{"formula": "Au1 Co1 Sn4", "sg": "#123", "xc": "r²SCAN", "density of states at the Fermi level [per eV per atom]": 0.39}
{"formula": "Cr1 Si3 Ti4", "sg": "#140", "xc": "r²SCAN", "density of states at the Fermi level [per eV per atom]": 0.52}
{"formula": "CaYGa3", "sg": "Cmcm", "xc": "r²SCAN", "density of states at the Fermi level [per eV per atom]": 0.57}
{"formula": "Al1 Cr1 V1", "sg": "#156", "xc": "r²SCAN", "density of states at the Fermi level [per eV per atom]": 0.41}
{"formula": "As2 Au1 Sb1", "sg": "#12", "xc": "r²SCAN", "density of states at the Fermi level [per eV per atom]": 0.28}
{"formula": "Ag1 N1 Sc1 Zr2", "sg": "#123", "xc": "r²SCAN", "density of states at the Fermi level [per eV per atom]": 0.46}
{"formula": "In2 P1 Ti6", "sg": "#189", "xc": "r²SCAN", "density of states at the Fermi level [per eV per atom]": 0.60}
{"formula": "YCu4Ga8", "sg": "I4/mmm", "xc": "r²SCAN", "density of states at the Fermi level [per eV per atom]": 0.29}
{"formula": "hexagonal ReB2", "sg": "P63/mmc", "xc": "r²SCAN", "density of states at the Fermi level [per eV per atom]": 0.20}
{"formula": "Mg5Pt3", "sg": "C2/m", "xc": "r²SCAN", "density of states at the Fermi level [per eV per atom]": 0.31}
{"formula": "Ir3Si4", "sg": "Pnma", "xc": "r²SCAN", "density of states at the Fermi level [per eV per atom]": 0.11}
{"formula": "Cu3 Ni12 V1", "sg": "#123", "xc": "r²SCAN", "density of states at the Fermi level [per eV per atom]": 0.85}
{"formula": "Ge1 Rh1 S3", "sg": "#11", "xc": "r2SCAN+rVV10", "density of states at the Fermi level [per eV per atom]": 0.33}
{"formula": "Cr1 Ni2 Rh1", "sg": "#123", "xc": "r²SCAN", "density of states at the Fermi level [per eV per atom]": 1.20}
{"formula": "Al1 Cr4 S8", "sg": "#216", "xc": "r²SCAN", "density of states at the Fermi level [per eV per atom]": 0.70}
{"formula": "Ag2 Rb2 Te4 V1", "sg": "#21", "xc": "r2SCAN+rVV10", "density of states at the Fermi level [per eV per atom]": 0.26}
{"formula": "Mg5Ag4Al4", "sg": "I4/m", "xc": "r²SCAN", "density of states at the Fermi level [per eV per atom]": 0.32}
{"formula": "Cu9 Ni2 Y3", "sg": "#71", "xc": "r²SCAN", "density of states at the Fermi level [per eV per atom]": 0.46}
{"formula": "Mg1 Y1 Zn2", "sg": "#194", "xc": "r²SCAN", "density of states at the Fermi level [per eV per atom]": 0.27}
{"formula": "Sr2NiIrIn4", "sg": "Amm2", "xc": "r²SCAN", "density of states at the Fermi level [per eV per atom]": 0.47}
{"formula": "1T-NbS₂", "xc": "r2SCAN+rVV10", "density of states at the Fermi level [per eV per atom]": 0.64}
{"formula": "Co6 Nb1 Sc5", "sg": "#71", "xc": "r²SCAN", "density of states at the Fermi level [per eV per atom]": 0.33}
{"formula": "C3 Sn2 Zr5", "sg": "#166", "xc": "r²SCAN", "density of states at the Fermi level [per eV per atom]": 0.27}
{"formula": "Bi5 La3 Rh6", "sg": "#59", "xc": "r²SCAN", "density of states at the Fermi level [per eV per atom]": 0.56}
{"formula": "Au6 Hf1 In1", "sg": "#12", "xc": "r²SCAN", "density of states at the Fermi level [per eV per atom]": 0.21}
{"formula": "Al7 Ga4 Mg3", "sg": "#12", "xc": "r²SCAN", "density of states at the Fermi level [per eV per atom]": 0.30}
{"formula": "Fe2Se", "sg": "Cmcm", "xc": "r2SCAN+rVV10", "density of states at the Fermi level [per eV per atom]": 0.47}
{"formula": "P1 Sn1 Ti2", "sg": "#160", "xc": "r²SCAN", "density of states at the Fermi level [per eV per atom]": 0.67}
{"formula": "Au4 Ba1", "sg": "#139", "xc": "r²SCAN", "density of states at the Fermi level [per eV per atom]": 0.18}
{"formula": "Ga2 In6 Sn1", "sg": "#12", "xc": "r²SCAN", "density of states at the Fermi level [per eV per atom]": 0.46}
{"formula": "Ga5 La6 Zn1", "sg": "#71", "xc": "r²SCAN", "density of states at the Fermi level [per eV per atom]": 0.71}
{"formula": "MoP2", "sg": "Cmc21", "xc": "r²SCAN", "density of states at the Fermi level [per eV per atom]": 0.17}